intermetallic Ca3Ag3Al(001) (No. 12), CaAg-terminated, with Ca beneath by DFT (r2SCAN) -> work function 3.03 eV